| Formula | Symmetry | Theory | Result |
|---|---|---|---|
| Y9Mg5Rh4 | P4/mmm | r2SCAN meta-GGA | Bader partial charge averaged over Y sites 1.33 e; Bader partial charge averaged over Mg sites -0.30 e; Bader partial charge averaged over Rh sites -2.61 e |
| Mg4Al3 | P63/m | r2SCAN meta-GGA | Bader partial charge averaged over Mg sites 1.33 e; Bader partial charge averaged over Al sites -1.77 e |
| SrRu2As2 | I4/mmm | r2SCAN meta-GGA | Bader partial charge averaged over Sr sites 1.45 e; Bader partial charge averaged over Ru sites -0.25 e; Bader partial charge averaged over As sites -0.47 e |
| Cr4V2O9 | P-3c1 | r2SCAN+U | Bader partial charge averaged over Cr sites 1.86 e; Bader partial charge averaged over V sites 1.96 e; Bader partial charge averaged over O sites -1.26 e |
| Zr4W2C3P3 | C2/c | r2SCAN meta-GGA | Bader partial charge averaged over Zr sites 1.81 e; Bader partial charge averaged over W sites 1.25 e; Bader partial charge averaged over C sites -1.91 e; Bader partial charge averaged over P sites -1.34 e |
| Cs8AuI4Cl3 | R-3m | r2SCAN+rVV10 | Bader partial charge averaged over Cs sites 0.82 e; Bader partial charge averaged over Au sites -0.78 e; Bader partial charge averaged over I sites -0.81 e; Bader partial charge averaged over Cl sites -0.86 e |
| CdBeS2 | I-42d | r2SCAN meta-GGA | Bader partial charge averaged over Cd sites 0.93 e; Bader partial charge averaged over Be sites 1.68 e; Bader partial charge averaged over S sites -1.30 e |
| CaNiGeN | P4/nmm | r2SCAN meta-GGA | Bader partial charge averaged over Ca sites 1.49 e; Bader partial charge averaged over Ni sites -0.18 e; Bader partial charge averaged over Ge sites 0.45 e; Bader partial charge averaged over N sites -1.75 e |
| MnPdAu2 | I-4m2 | r2SCAN meta-GGA | Bader partial charge averaged over Mn sites 1.05 e; Bader partial charge averaged over Pd sites -0.21 e; Bader partial charge averaged over Au sites -0.42 e |
| CaY4Au5 | P4/mmm | r2SCAN meta-GGA | Bader partial charge averaged over Ca sites 1.39 e; Bader partial charge averaged over Y sites 1.74 e; Bader partial charge averaged over Au sites -1.67 e |
| cubic K2SiH6 | Fm-3m | r2SCAN meta-GGA | Bader partial charge averaged over K sites 0.83 e; Bader partial charge averaged over Si sites 2.81 e; Bader partial charge averaged over H sites -0.74 e |
| HfZr5Ti2 | Immm | r2SCAN meta-GGA | Bader partial charge averaged over Hf sites 0.17 e; Bader partial charge averaged over Zr sites 0.08 e; Bader partial charge averaged over Ti sites -0.28 e |
| Ti3VMo | P21/m | r2SCAN meta-GGA | Bader partial charge averaged over Ti sites 0.82 e; Bader partial charge averaged over V sites -0.62 e; Bader partial charge averaged over Mo sites -1.85 e |
| Ta4Mo3Mn | P4/mmm | r2SCAN meta-GGA | Bader partial charge averaged over Ta sites 0.60 e; Bader partial charge averaged over Mo sites -0.58 e; Bader partial charge averaged over Mn sites -0.67 e |
| HfMn2Al5 | I4/mmm | r2SCAN meta-GGA | Bader partial charge averaged over Hf sites 0.68 e; Bader partial charge averaged over Mn sites -0.71 e; Bader partial charge averaged over Al sites 0.15 e |
| Ti3TaMn | C2/m | r2SCAN meta-GGA | Bader partial charge averaged over Ti sites 0.70 e; Bader partial charge averaged over Ta sites -0.82 e; Bader partial charge averaged over Mn sites -1.28 e |